Simulation summary

K₅CoSeO₂ (space group P4/mmm) was studied in DFT (r2SCAN), where its conventional cell volume (9 atoms) equals 245.2 Å³. Within DFT-PBE, defect chalcopyrite HgGa₂Se₄ is found to have a unit cell volume of 381.7 Å³, a number of atoms in the cell of 14 and a volume per atom of 27.27 Å³. YMn4Al8 (space group I4/mmm) was studied in DFT-PBE, where its unit-cell volume (Z = 2) equals 392.6 Å³. Within PET-OMat-S (machine-learned potential), CaCuAsF (space group P4/nmm) is found to have a cell volume V (8 atoms) of 133.3 Å³ and a volume per atom of 16.67 Å³. ScAsSe2Te2 (space group P-6m2) was studied in PBE+D3(BJ), where its cell volume equals 149.2 Å³ and its number of atoms in the cell equals 6. Within r2SCAN+rVV10, CuSbF₅ (space group C2/c) is found to have a unit cell volume (Z = 4) of 394.5 Å³. MnSn₇Nb₈O₂₈ (space group C2) was studied in r2SCANh, where its volume of the conventional unit cell equals 1254 Å³ and its number of atoms in the cell equals 88. Within r2SCAN+rVV10, KPbF₃ (space group Cmcm) is found to have a conventional cell volume (Z = 4) of 367.4 Å³ and a volume per atom of 18.37 Å³. ordered Sr₀.₂₅Ca₀.₇₅O (space group C2/m) was studied in DFT (r2SCAN), where its unit-cell volume (16 atoms) equals 234.1 Å³. ordered Ru₂Ge₀.₅Si₀.₅ (space group P6̄m2) was studied in DFT-PBE, where its unit cell volume (6 atoms) equals 83.06 Å³. K2ZnTiO4 (space group Pca21) was studied in hybrid DFT (HSE06), where its unit cell volume equals 1029 Å³, its number of formula units Z equals 8 and its volume per atom equals 16.08 Å³. RbZnAuSe₂ (space group Cmme) was studied in r2SCAN+rVV10, where its volume of the conventional unit cell (20 atoms) equals 537.8 Å³ and its volume per atom equals 26.89 Å³. Within rev-vdW-DF2, Cu₃VO₄ (space group P3̄m1) is found to have a cell volume (16 atoms) of 199.2 Å³ and a volume per atom of 12.45 Å³. Ta3NbIr8 (space group P3m1) was studied in PET-OMat-S (machine-learned potential), where its unit cell volume (12 atoms) equals 193.6 Å³. Within PET-OMAD-S (machine-learned potential), ordered Zr₀.₅Ti₀.₅GeO₄ (space group Immm) is found to have a unit cell volume (24 atoms) of 252.2 Å³ and a volume per atom of 10.51 Å³. Within optB88-vdW, ordered Cd₀.₅Zn₀.₅O (space group P4̄m2) is found to have a volume of the conventional unit cell (4 atoms) of 57.53 Å³. Hf₄C₃N (space group R3̄m) was studied in DFT-PBE, where its volume of the unit cell (hexagonal axes) equals 296.6 Å³ and its number of formula units Z equals 3. Within PET-OMat-S+D3(BJ) (machine-learned potential), Na₃FeSiCO₇ (space group P2₁/m) (remark: not the ground state) is found to have a unit-cell volume (26 atoms) of 303.9 Å³ and a volume per atom of 11.69 Å³. Within DFT (r2SCAN), SrCoS₂ (space group P4/nmm) (remark: doubtful: the cells may be in different spin or electronic states, so their differences needn't come from the stated change) is found to have a volume of the unit cell of 155.5 Å³ and a number of atoms in the cell of 8. Within DFT-PBEsol, ZnOsF₆ (space group P3) is found to have a unit-cell volume (24 atoms) of 312.9 Å³. CaRh2Zn3 (space group P6/mmm) was studied in DFT (r2SCAN), where its volume of the unit cell equals 101.4 Å³, its number of formula units Z equals 1 and its volume per atom equals 16.90 Å³. Ti₂NbN₃ (space group Immm) was studied in PET-OMat-S (machine-learned potential), where its cell volume V (Z = 2) equals 121.3 Å³. GeAsTe (space group R3̄m) was studied in r2SCANh, where its conventional cell volume (hexagonal axes, 18 atoms) equals 475.4 Å³. Within DFT (r2SCAN), Ti3Sn (space group Cmcm) is found to have a conventional cell volume (16 atoms) of 288.2 Å³. Within DFT-PBEsol, zinc-blende ZnSe (space group F-43m) is found to have a unit cell volume of 178.8 Å³, a number of formula units Z of 4 and a volume per atom of 22.35 Å³. wurtzite AlSb was studied in DFT (LDA), where its volume of the conventional unit cell (Z = 2) equals 113.3 Å³. MgCd₃Se₃Te (space group Pmm2) was studied in DFT (r2SCAN), where its unit cell volume equals 190.5 Å³ and its number of formula units Z equals 1. Nb6RhAu (space group Pm-3) was studied in PET-OMAD-S (machine-learned potential), where its unit-cell volume equals 136.1 Å³ and its number of atoms in the cell equals 8. Within PET-OMAD-S (machine-learned potential), Ti2MoVSi4 (space group Pmmm) is found to have a cell volume (Z = 1) of 110.5 Å³. ZnAsS (space group Pmn2₁) was studied in DFT-PBEsol, where its cell volume equals 109.5 Å³ and its number of atoms in the cell equals 6. SiGe (space group P3̄m1) was studied in Tersoff (force field), where its cell volume V equals 170.2 Å³ and its number of formula units Z equals 4. Within DFT (r2SCAN), Hf4AlP (space group P4/mcc) is found to have a unit-cell volume of 226.1 Å³ and a number of atoms in the cell of 12.